Within r2SCAN, tetragonal ordered Ta$_{0.5}$Nb$_{0.5}$B (space group P4/mmm) is found to have a conventional cell volume (4 atoms) of 48.53 Å³ and a volume per atom of 12.13 Å³.
CsK3AuCl3 (space group Pm-3m) was studied in PET-OMat-S (machine-learned potential), where its conventional cell volume (8 atoms) equals 304.3 Å³.
BiCdAsBr2 (space group P3m1) was studied in rev-vdW-DF2, where its conventional cell volume (5 atoms) equals 153.4 Å³ and its volume per atom equals 30.67 Å³.
Within r2SCAN, orthorhombic ScTi$_{3}$ (space group Pmm2) is found to have a conventional cell volume (Z = 1) of 75.52 Å³.
Within r²SCAN+rVV10, tetragonal NaSrBiI$_{2}$ (space group P4/nmm) is found to have a conventional cell volume of 345.8 Å³, a number of formula units Z of 2 and a volume per atom of 34.58 Å³.
Within r2SCAN, SnSb2Te4 (space group R-3m) is found to have a conventional cell volume (hexagonal axes, Z = 3) of 706.6 Å³ and a volume per atom of 33.65 Å³.
trigonal HfWS$_{2}$Te$_{2}$ (space group P3m1) was studied in r²SCAN+rVV10, where its conventional cell volume (Z = 1) equals 142.0 Å³ and its volume per atom equals 23.67 Å³.
Within PET-OMAD-S (machine-learned potential), tetragonal InGaAlBAs$_{4}$ (space group I$\bar{4}$) is found to have a conventional cell volume (Z = 2) of 341.0 Å³ and a volume per atom of 21.31 Å³.